Simulation summary

## Na2CsAsSe4 (I-42m)
r²SCAN results
cell volume V: 516.6 Å³
number of atoms in the cell: 16

## TcWNa2O6 (P2/c)
r2SCAN+U results
cell volume V (20 atoms): 226.4 Å³